First-principles data

hexagonal ZrZnAl (space group No. 187) by r2SCAN => unit cell volume (Z = 1) 52.23 Å³